At the r²SCAN level, orthorhombic Ti₄TaCo [Cmmm] shows a field gradient Vzz (Ta) of 8.64 ×10²¹ V/m², a field gradient's asymmetry (Ta) of 0.02, a quadrupole coupling size (Ta) of 662 MHz, a highest NQR line (Ta) of 142 MHz, a field gradient Vzz (Co) of 3.07 ×10²¹ V/m² and a field gradient's asymmetry (Co) of 0.79.

According to r²SCAN, tetragonal YMg₂Al [P4/mmm] has a field gradient Vzz (Y) of 3.60 ×10²¹ V/m², a field gradient's asymmetry (Y) of 0.00, a field gradient Vzz (Mg) of 0.90 ×10²¹ V/m², a field gradient's asymmetry (Mg) of 0.07, a quadrupole coupling size (Mg) of 4.32 MHz and a highest NQR line (Mg) of 1.29 MHz.